Simulation summary

When NiAl<sub>2</sub> in Fm-3m, No. 225 is calculated with SevenNet-0 (machine-learned potential), the unit cell volume (12 atoms) is 178.3 Å³.
When Bi<sub>3</sub>In<sub>4</sub>Te<sub>7</sub> in R-3m, No. 166 is calculated with r2SCAN+rVV10, the cell volume V (hexagonal axes) is 1360 Å³, the number of formula units Z is 3 and the volume per atom is 32.38 Å³.
When RbSbF6 in R-3 is calculated with DFT (PBEsol), the cell volume (hexagonal axes) is 404.7 Å³ and the number of atoms in the cell is 24.
We ran DFT (PBE) on La<sub>7</sub>Os<sub>2</sub>Ni<sub>2</sub>B<sub>9</sub> in C2/m, No. 12 and found that its unit cell volume (Z = 2) is 791.2 Å³.
We ran DFT (PBEsol) on Fr3K2AgSbP in R3m and found that its unit cell volume (hexagonal axes) is 915.5 Å³, its number of formula units Z is 3 and its volume per atom is 38.14 Å³.
When Sn<sub>2</sub>S<sub>2</sub>SeTe in P3m1, No. 156 is calculated with vdW-DF-cx, the unit-cell volume is 155.0 Å³, the number of formula units Z is 1 and the volume per atom is 25.84 Å³.
When RbLiS in P4/nmm, No. 129 is calculated with r2SCAN meta-GGA, the unit-cell volume (6 atoms) is 141.3 Å³.
When Cd<sub>2</sub>SnSiO<sub>6</sub> in R3, No. 146 is calculated with r2SCAN meta-GGA, the unit-cell volume (hexagonal axes) is 348.5 Å³, the number of atoms in the cell is 30 and the volume per atom is 11.62 Å³.
We ran DFT (PBE) on Ta<sub>2</sub>TiSi<sub>6</sub> in C222, No. 21 and found that its volume of the conventional unit cell (18 atoms) is 261.8 Å³.
When PdIrGeSi in Pmn21 is calculated with DFT (PBE), the conventional cell volume is 123.8 Å³ and the number of atoms in the cell is 8.
When YGaF<sub>6</sub> in Fm-3m, No. 225 is calculated with SevenNet-0 (machine-learned potential), the cell volume V is 552.4 Å³ and the number of atoms in the cell is 32.
When BaPbSn<sub>2</sub>O<sub>6</sub> in Amm2, No. 38 is calculated with r2SCAN meta-GGA, the volume of the unit cell is 278.4 Å³ and the number of formula units Z is 2.
When HgZnSe<sub>2</sub> in I-42d, No. 122 is calculated with GAM, the unit cell volume is 456.4 Å³ and the number of formula units Z is 4.
When Pb<sub>2</sub>FeNbO<sub>6</sub> in P4/mmm, No. 123 is calculated with DFT (PBEsol), the volume of the unit cell is 123.7 Å³ and the number of atoms in the cell is 10.
When stannite-type Cu<sub>2</sub>ZnSnS<sub>4</sub> is calculated with PET-OMAD-S (machine-learned potential), the volume of the unit cell is 310.3 Å³ and the number of atoms in the cell is 16.
We ran MACE-MPA-0+D3(BJ) (machine-learned potential) on Ga<sub>2</sub>PSb in Pmc2<sub>1</sub>, No. 26 and found that its cell volume V is 193.7 Å³, its number of atoms in the cell is 8 and its volume per atom is 24.22 Å³.